DFT results

At the r2SCAN+D4 level, Br4CN2S3 (space group Pna21) shows a calculated energy band gap of 1.49 eV. At the r2SCAN shifted to the HSE06 gap level, Cd3ZnS4 (space group P-43m) shows a n∞ of 2.29, a high-frequency dielectric constant ε∞ of 5.27, a real part of the complex refractive index at 589 nm of 2.46, a photon energy at which the direct absorption coefficient reaches 1 μm⁻¹ of 2.35 eV, a calculated onset energy in excess of the band gap Eg of 0.02 eV and a photon energy at which the direct absorption coefficient reaches 10 μm⁻¹ of 3.52 eV. At the PET-OMat-S (machine-learned potential) level, In2N6Sc3Y (space group P3m1) ((10-10) biaxial strain, ε = +1.5%) (remark: without LO-TO splitting) shows an ω_max(Γ) of 590 1/cm. According to r2SCAN+SOC, La2O6ScV (space group P21/c) has an orbital magnetic moment of vanadium with spins along the b axis of -0.037 μ_B. At the DFT-r2SCAN level, a (1 3 1)-oriented surface of HfN6Y5 (space group C2/m) (N-terminated, with Y5HfN4 beneath) shows a vacuum work function of 1.82 eV. At the DD-RSH-CAM level, V(O) in hexagonal barium aluminum oxide (space group P63) (6c position, (x, y, z) = (0.18, 0.68, 0.74)) (remark: further charges may be stable) shows a (2+/0) charge transition level above the VBM of 4.73 eV and a (2+/0) charge transition level below the CBM of 3.31 eV. According to DFT-r2SCAN, Mg2CoZn3 (space group R-3m) (+3.6% shear strain between [11-20] and [1-100]) has an average DOS within approximately ±0.2 eV of the Fermi level of 0.484 states/eV per atom, an elastic strain energy of 3.502 meV/atom and a shear stress τ of 2.065 GPa. According to DFT-r2SCAN, the (Fe_Ni + Ni_Fe) defect complex in FeNiP (space group P-62m) (charge: 0) has an E_f (close antisite pair) of 0.18 eV. At the DFT-r2SCAN level, OS3Zn4 (space group P-43m) shows a heat of formation of -1.07 eV per atom. According to DFT-r2SCAN, Al3C3Ta2Ti4 (space group C2/c) has an elastic tensor component C44 of 139 GPa, an elastic tensor component C55 of 139 GPa, an elastic tensor component C66 of 135 GPa, an elastic tensor component C15 of 0.5 GPa, an elastic tensor component C25 of 0.0 GPa and an elastic tensor component C35 of -0.1 GPa. According to r2SCAN with HSE06 band edges, B(C) in 2H-carborundum has a no-phonon line energy for electron trapping by the defect in charge state 0 of 2.34 eV, a dFC (electron capture, initial charge state 0) of 0.24 eV, an avg. phonon energy (e⁻ capture at q = 0) of 86 meV, a lower bound on the electron–phonon coupling strength (Huang–Rhys S) for electron capture at defect charge 0 of 2.7, a classical activation energy for non-radiative electron capture by a centre of charge 0 of 4.66 eV and an Eem (radiative e⁻ capture, initial charge 0) of 2.10 eV. According to r2SCAN+rVV10 shifted to the HSE06 gap, C13H11NO3S (space group P-1) has a n∞ of 1.89, a high-frequency dielectric constant ε∞ of 3.56, a real part of the complex refractive index at 589 nm of 1.99, a long-wavelength refractive-index anisotropy of 0.415, a birefringence at a wavelength of 589 nm of 0.544 and a Vd of 7.9. According to DFT-r2SCAN, InMg2N4P (space group Pmn21) has a Mg-projected ⟨ωph⟩ of 344 1/cm, an In-projected ⟨ωph⟩ of 159 1/cm, a P-projected ⟨ωph⟩ of 547 1/cm and a N-projected ⟨ωph⟩ of 588 1/cm. According to r2SCAN+SOC, Ag2ZnSiO4 (space group Pc) (remark: The undoped crystal's own electrons and holes change the coefficient by 10 μV/K or more up to 10¹⁹ per cm³ at 900 K, and the second set's often at heavier doping and lower temperature too. Those values, of which some even have their sign reversed, hang on the gap, and on giving electrons and holes the same relaxation time. r2SCAN usually makes a gap too narrow. HSE06 gives these bands a gap of 2.18 eV; The holes are so heavy that they may hop rather than move in bands, which the calculation assumes) has a thermoelectric power of the undoped crystal along its lowest-resistivity direction at 600 K of -690 μV/K, a thermoelectric power of the undoped crystal along its lowest-resistivity direction at 900 K of -480 μV/K, a S (undoped, second-best conducting axis, 600 K) of -758 μV/K, a S (undoped, second-best conducting axis, 900 K) of -512 μV/K, an intrinsic Seebeck coefficient along the least conductive principal axis at 600 K of -776 μV/K and an intrinsic Seebeck coefficient along the least conductive principal axis at 900 K of -526 μV/K. According to DFT-r2SCAN, Al2Fe3Si3 (space group P-1) has an elastic tensor component C44 of 133 GPa, an elastic tensor component C55 of 138 GPa, an elastic tensor component C66 of 143 GPa, an elastic tensor component C14 of -4.5 GPa, an elastic tensor component C15 of 4.9 GPa and an elastic tensor component C16 of 7.1 GPa. At the DFT-r2SCAN level, In2LaZr (space group P4/mmm) shows a heat of formation of -0.48 eV per atom.